Simulation summary

Within LAK, gillespite I (BaFeSi4O10) (remark: in its own antiferromagnetic order) is found to have a magnetic moment of 0.00 μB/atom.